DFT results

When monoclinic CuIrHf$_2$ [P2$_1$/m, no. 11] is calculated with r2SCAN, the unit cell volume (8 atoms) is 139.9 Å³. When GeGa2Te4 [I-4m2] is calculated with PBE, the unit cell volume (14 atoms) is 391.6 Å³.